- Ni3PtGe4 (space group Pm, monoclinic): MACE-MPA-0 (machine-learned potential) unit cell volume (8 atoms) 116.6 Å³